According to DFT (PBEsol), NiAuSn [I4/mmm] (+0.75% uniaxial strain along [100]) has a lowest optical phonon at the zone centre (negative if imaginary) of 62.11 cm⁻¹.